Calculated properties

Task: estimate the r²SCAN result for tetragonal HfCrAl5 (P4/mmm).
Answer: cell volume (7 atoms) 119.2 Å³

Q: What does PET-MAD-S 1.6 (machine-learned potential) give for rhombohedral ZrHfCN (R3m)?
A: The cell volume (hexagonal axes, 12 atoms) is 148.2 Å³.